{"compound": "Cr8InO48Te8Y7", "space_group": "#2", "method": "r2SCAN+U", "net magnetic moment [μB per formula unit]": 0.00}